DFT results

Q: What does WC give for an Au3Ag2In(100) slab (space group Pmmn) (film 4.8 angstroms in thickness) (remark: doubtful)?
A: The density of states within about 0.2 eV of the Fermi level is 0.397 states/eV per atom.

Q: What does GGA-PBEsol give for MgTi2Mo (space group P4/mmm)?
A: The density of states within about 0.2 eV of the Fermi level is 1.055 states/eV per atom, the mean Fermi velocity is 2.607 10⁵ m/s, the shear modulus (Hill average) is 36.33 GPa, the Young's modulus (Hill average) is 96.87 GPa, the elastic constant C11 is 206.2 GPa and the elastic constant C12 is 86.94 GPa.